Simulation summary

crystal; case; measured; functional; result
alpha-boron; (101̄0) biaxial strain, ε = -0.8%; B (amorphous): smallest direct gap 1.38 eV (film, from spectral dependence of imaginary permittivity, optical constants); HSE06@PBE; computed smallest direct gap 2.278 eV
O3-potassium chromium disulfide; start: r²SCAN; -; spin-polarised G0W0@r2SCAN; margin from the conduction edge up to the lowest empty d level by G0W0 from r2SCAN 0.00 eV